DFT results

formula; space group; system; method; remark; result
K2PbHgI4; C2/m; -; r2SCAN+rVV10; -; "electrons per atom (filled shells, K 3p) 6.0; band centre from the valence band top (filled shells, K 3p) -13.01 eV; electrons per atom (filled shells, Pb 6s) 2.0; band centre from the valence band top (filled shells, Pb 6s) -6.86 eV; electrons per atom (filled shells, Pb 6p) 1.6; electrons per atom (filled shells, Hg 5d) 10"
C₁₀H₁₂AgF₄N₂NbO₃; Cmme; -; r2SCAN+rVV10; -; "mean Bader charge (Ag) 0.66 e; mean Bader charge (Nb) 3.04 e; mean Bader charge (C) 0.20 e; mean Bader charge (O) -1.17 e; mean Bader charge (N) -1.30 e; mean Bader charge (H) 0.27 e"
NbTiMg₂O₅N; Pbca; -; r2SCAN; -; "shear modulus 84 GPa; Young's modulus 215 GPa"
Pd2As; Cmc21; -; r2SCAN; metallic, and in good metals electrons carry most of the heat; "electronic thermal conductivity by Wiedemann Franz at 300 K 8.7 W/(m K); bulk over shear modulus 3.98; longitudinal sound speed 4.06 km/s; transverse sound speed 1.76 km/s; mean sound speed 1.99 km/s; Debye temperature 237 K; minimum lattice thermal conductivity 0.68 W/(m K)"
InCe₃; Pm3̄m; dilute solid solution of strontium; r2SCAN; it replaces Ce; "heat of solution at saturation 0.77 eV; change of volume 15.0 Å³ per solute atom; solute moment 0.1 μB"
AlIn₃Sr₂; Cm; -; r2SCAN; -; "electrons per atom (filled shells, In 5s) 1.2; band centre from the Fermi level (filled shells, In 5s) -6.04 eV; electrons per atom (filled shells, In 5p) 2.5; band centre from the Fermi level (filled shells, In 5p) -2.56 eV; electrons per atom (filled shells, Al 3p) 2.5; band centre from the Fermi level (filled shells, Al 3p) -2.67 eV"
InGaP (In fraction 0.1875)/AlAsP (P fraction 0.625) heterojunction on AlAs₀.₃₁₂₅P₀.₆₈₇₅(001); -; -; HSE06 with spin–orbit coupling; -; "electron barrier from the first layer into the second -0.481 eV; hole barrier from the first layer into the second 0.359 eV; calculated first layer's gap 2.18 eV; calculated second layer's gap 2.06 eV"
CsCuF6; R-3m; -; r2SCAN; -; "energy above hull 25 meV/atom; cohesive energy 2.88 eV/atom; density 3.76 g/cm³"
R-3c Al2O3(01-12) on P3121 GeO2(10-11); -; -; r2SCAN+rVV10; -; shortest distance across 1.77 Å
Cu₃Ba₂Ge₅; Ibam; -; r2SCAN; -; "states at the Fermi level per eV per atom of its element (Ba 5d) 0.28; states at the Fermi level per eV per atom of its element (Cu 3d) 0.11; states at the Fermi level per eV per atom of its element (Ge 4s) 0.042; states at the Fermi level per eV per atom of its element (Ge 4p) 0.34"
K2CdBiH; P21/m; -; r2SCAN+rVV10; -; "field gradient Vzz (H) 0.38 ×10²¹ V/m²; field gradient's asymmetry (H) 0.08; quadrupole coupling size (H) 0.026 MHz; highest NQR line (H) 0.020 MHz"
orthorhombic MgNb₂O₆(100) grown on rhombohedral MgTiO₃(011̄2); -; -; r2SCAN+rVV10 with HSE06 band edges; -; "valence offset (film less substrate) -0.06 eV; conduction offset (film less substrate) -0.14 eV"
BaS2F10; C2/c; -; r2SCAN+rVV10; -; "electron mass (along b) 3.5 m_e; electron mass (at 6° from a) 5.6 m_e; electron mass (at 6° from the normal to the ab plane) 46 m_e"
NbP₂ (niobium diphosphide); C2/m; (001) biaxial strain, ε = +1%; PBEsol; -; "energy relative to the unstrained cell 3.088 meV/atom; mean in-plane stress, positive in tension 3.145 GPa"
Ga₄Ba₂Se₃STe₄; Pm; -; PBEsol; doubtful; "mean electronic relative permittivity 7.559; long-wavelength refractive index (mean over directions) 2.749"
chalcopyrite magnesium germanium arsenide; -; (110) facet; r2SCAN; -; surface energy 0.67 J/m2